Calculated properties

baddeleyite-type HfO2, oxygen-tungsten pair (O_i–W_Hf)
functional: HSE06 hybrid DFT
complex binding energy (energy cost of separating the pair) for (W_Hf–O_i)^{×} formed from W_Hf^{••} + O_i′′: 1.25 eV
complex binding energy (energy cost of separating the pair) for (W_Hf–O_i)′ formed from W_Hf^{•} + O_i′′: 0.73 eV